First-principles data

Q: What does r2SCAN+rVV10 give for BaSr4S5 (No. 71)?
A: The root-mean-square displacement of Ba along one axis at 0 K is 0.038 Å, the root-mean-square displacement of Sr along one axis at 0 K is 0.043 Å and the root-mean-square displacement of S along one axis at 0 K is 0.054 Å.